crystal  space group  functional  result
Br2Hg  P4_2/mnm  r2SCAN  volume of the conventional unit cell (6 atoms) 204.4 Å³; volume per atom 34.06 Å³
CuIn5O8  F-43m  r2SCAN  volume of the unit cell 750.3 Å³; number of formula units Z 4